{"formula": "orthorhombic ThOsTe3", "sg": "No. 63", "xc": "DFT (r2SCAN)", "net magnetic moment μ [μB/atom]": 0.00}
{"formula": "rhombohedral MgZnSe2", "sg": "No. 166", "xc": "DFT (PBE)", "calculated direct band gap [eV]": 0.809}